IrNi3Ca2Ge4 (P-4m2) by r2SCAN meta-GGA → bare intraband plasma frequency ħω_p 4.32 eV, minimum unscreened plasma energy over polarizations 2.57 eV, ħω of the lowest plasmon 16.12 eV, plasmonic FOM (−Re ε/Im ε) at 633 nm 0.49, αs (opaque sample) 38 %, luminous transmittance T_lum for a 10 nm thin film 35 %